Computed values

At the r²SCAN+rVV10 level, TaC(100) (Fm3̄m)/CaO(100) (Fm3̄m), fit 2 shows a shortest distance across the interface of 1.97 Å and an interface dipole (ID) of 1.53 eV.